Simulation summary

Ge₂SeS (Pmc2₁); r2SCAN+rVV10 and r2SCAN; highest longitudinal piezoelectric constant e: 0.54 C/m2; longitudinal piezoelectric d constant maximised over direction: 11.9 pC/N; largest piezoelectric shear constant d: 10.4 pC/N; unsigned hydrostatic piezo coefficient dh: 9.6 pC/N; maximum g33 over all directions: 67.6 mV m/N; highest thickness coupling coefficient k_t²: 3.5 %
MnGaMoO6 (P42nm); r2SCAN+U and HSE06; highest longitudinal piezoelectric constant e: 0.28 C/m2; longitudinal piezoelectric d constant maximised over direction: 0.9 pC/N; largest piezoelectric shear constant d: 2.2 pC/N; unsigned hydrostatic piezo coefficient dh: 0.5 pC/N; maximum g33 over all directions: 3.9 mV m/N; highest thickness coupling coefficient k_t²: 0.1 %
Al₆Sr₄O₁₂Se (I-43m); r2SCAN; highest longitudinal piezoelectric constant e: 0.60 C/m2; longitudinal piezoelectric d constant maximised over direction: 7.0 pC/N; largest piezoelectric shear constant d: 12.1 pC/N; unsigned hydrostatic piezo coefficient dh: 0.0 pC/N; maximum g33 over all directions: 80.9 mV m/N; highest thickness coupling coefficient k_t²: 3.0 %
RuFeHfSi (F-43m); r2SCAN; highest longitudinal piezoelectric constant e: 0.32 C/m2; longitudinal piezoelectric d constant maximised over direction: 1.5 pC/N; largest piezoelectric shear constant d: 2.6 pC/N; unsigned hydrostatic piezo coefficient dh: 0.0 pC/N; maximum g33 over all directions: 3.4 mV m/N; highest thickness coupling coefficient k_t²: 0.1 %